DFT results

| Compound | Symmetry | Case | Theory | Remark | Result |
|---|---|---|---|---|---|
| Ca$_2$LaPtO$_6$ | P2$_1$/c, #14 | - | r2SCAN meta-GGA | - | N_3d(E$_F$) of Ca in states/(eV·Ca atom) 0.047; N_5d(E$_F$) of La in states/(eV·La atom) 0.033; N_4f(E$_F$) of La in states/(eV·La atom) 0.035; N_5d(E$_F$) of Pt in states/(eV·Pt atom) 1.26; N_2p(E$_F$) of O in states/(eV·O atom) 0.30 |
| HgV$_2$Te$_4$ | C2/m, #12 | - | r²SCAN+rVV10 | - | zz component of the V electric-field-gradient tensor in its principal axis system -2.40 ×10²¹ V/m²; (V$_{xx}$ − V$_{yy}$)/V$_{zz}$ at the V site 0.29; abs(C$_Q$) for V 3.02 MHz; highest-frequency V NQR line 0.641 MHz |
| TiFe$_6$Al$_5$ | C2/m, #12 | - | r2SCAN meta-GGA | - | 3d orbital population per Ti atom (occupied states) 2.9; normalized first moment of the occupied Ti 3d projected density of states about E$_F$ -2.16 eV; 3d orbital population per Fe atom (occupied states) 7.0; normalized first moment of the occupied Fe 3d projected density of states about E$_F$ -2.08 eV; 3p orbital population per Al atom (occupied states) 2.4; normalized first moment of the occupied Al 3p projected density of states about E$_F$ -3.89 eV |
| MgNi$_2$Al$_9$ | I4$_1$/amd, #141 | - | r2SCAN meta-GGA | - | abs(C$_Q$) for Ni 5.13 MHz; highest-frequency Ni NQR line 2.58 MHz |
| Y2Cl3 | C2/m | (40-1) surface | r2SCAN meta-GGA | - | specific surface energy 0.14 J/m² |
| Cu3MgTe4 | P-43m | - | r2SCAN meta-GGA | - | interband contribution to ε$_2$ at 3 eV 0.84; interband contribution to ε$_2$ at 5 eV 13 |
| Er(SeO3)Cl | Pnma | at 300 K | r2SCAN meta-GGA | - | cubic anharmonicity of the forces at classical thermal amplitudes as a percentage of the harmonic term 16; four-phonon percentage of the total scattering rate of heat-carrying phonons 20; percentage contribution of tunneling to thermal conductivity 10 |
| Hf$_2$CCd | R3m, #160 | - | DFT (PBEsol) | - | orientation-averaged ρλ product 15.60 10⁻¹⁶ Ω m²; in-plane ρ$_0$ × λ (⊥ c) 12.56 10⁻¹⁶ Ω m²; ρλ along the c-axis 30.23 10⁻¹⁶ Ω m²; Poisson's ratio (Voigt–Reuss–Hill average) 0.357; longitudinal sound velocity v$_l$ (polycrystalline) 3.896 km s⁻¹; transverse wave speed c$_T$ in a polycrystalline solid 1.836 km s⁻¹ |
| (111)-oriented Fe$_3$F$_8$·2H$_2$O surface | P$\bar{1}$, #2 | top layer 2 H, then O, a half-occupied layer of F and F | r²SCAN+U | - | unoccupied surface-state depth (E$_c$ − E$_{ss}$) 0.24 eV; isotropic surface stress f (tensile positive) 0.6 N/m |
| Nb2NiRh2 | C2/m | - | r2SCAN meta-GGA | - | N_4d(E$_F$) of Nb in states/(eV·Nb atom) 0.99; N_3d(E$_F$) of Ni in states/(eV·Ni atom) 0.86; N_4d(E$_F$) of Rh in states/(eV·Rh atom) 0.49 |
| TiO$_2$(100) [P4$_2$/mnm] with a FeGa$_3$(101) [P4$_2$/mnm] overlayer | - | - | r²SCAN+rVV10 | - | separation work 1.08 J/m²; d$_{min}$ (film–substrate) 1.91 Å; interface dipole potential -1.14 eV |
| (011)-oriented BaIn$_2$ surface | Imma, #74 | top layer Ba, then In | r2SCAN meta-GGA | - | specific surface energy 0.48 J/m² |
| InSeF | C2/m, #12 | sheet, 1 layer | DFT-LDA | - | energy of cleavage 0.21 J/m² |
| Hf$_2$IrN$_2$ | I4/mmm, #139 | - | r2SCAN meta-GGA | - | interband contribution to ε$_2$ at 0.5 eV 2.7; interband contribution to ε$_2$ at 0.75 eV 3.6; interband contribution to ε$_2$ at 1 eV 2.0; interband contribution to ε$_2$ at 1.25 eV 1.8; interband contribution to ε$_2$ at 1.5 eV 3.0; interband contribution to ε$_2$ at 2 eV 4.8 |
| Na$_3$InP$_2$ | P2$_1$/c, #14 | - | r2SCAN meta-GGA | - | mean net atomic charge of Na from Bader analysis 0.82 e; mean net atomic charge of In from Bader analysis 0.72 e; mean net atomic charge of P from Bader analysis -1.59 e |
| LaMoO$_4$ | I4$_1$/a, #88 | - | r²SCAN+U | elastically unstable | C$_{11}$ 195 GPa; C$_{12}$ 130 GPa; C$_{13}$ 70.7 GPa; C$_{33}$ 157 GPa; C$_{44}$ 34.7 GPa; C$_{66}$ 16.4 GPa |
| NaZnHP2O7 | P-1 | - | r2SCAN meta-GGA | - | abs(C$_Q$) for Zn 6.40 MHz; highest-frequency Zn NQR line 1.82 MHz; zz component of the H electric-field-gradient tensor in its principal axis system 1.49 ×10²¹ V/m²; (V$_{xx}$ − V$_{yy}$)/V$_{zz}$ at the H site 0.22; abs(C$_Q$) for H 0.103 MHz; highest-frequency H NQR line 0.083 MHz |
| ScPdAg$_2$ | F$\bar{4}$3m, #216 | - | r2SCAN meta-GGA | - | spectral position of the reflectivity minimum 600 nm; reflectivity at the dip wavelength 18 % |
| AgCd$_3$Cl$_8$ | C2/m, #12 | - | r²SCAN+rVV10 shifted to the HSE06 gap | - | computed absorption onset relative to the band gap 0.29 eV; direct optical absorption onset E$_{onset}$ at 10 μm⁻¹ 1.55 eV; direct optical absorption coefficient α at λ = 589 nm 4.6 per μm; ideal solar conversion efficiency of a 0.5 micron thick PV cell without phonon-assisted absorption 25.4 % |
| Cs$_2$CaMgAs$_2$ | P$\bar{4}$m2, #115 | - | r2SCAN meta-GGA | doubtful | hole effective mass (harmonic mean over directions) 1.903 m₀ |
| Y6NiSi2S14 | P3 | - | r2SCAN meta-GGA | - | energy above the convex hull 0.0 meV atom⁻¹; cohesion energy 5.31 eV atom⁻¹; ρ 3.85 g/cm^3 |
| CaIn2UTe4 | P2/m | - | r²SCAN+rVV10 | - | U-projected spin moment magnitude from a calculation with spin-orbit coupling 2.20 μB; total spin mag. moment incl. SO coupling 2.11 μB per formula unit |
| U$_2$Co$_3$Si$_5$ | Ibam, #72 | - | r2SCAN meta-GGA | - | maximum spin moment within an atomic sphere 1.82 μB |
| NaBa$_3$TaO$_6$ | R$\bar{3}$c, #167 | - | r2SCAN meta-GGA | - | energy of the self-trapped hole level above the valence band maximum 1.92 eV; energy gain upon hole self-trapping 0.678 eV |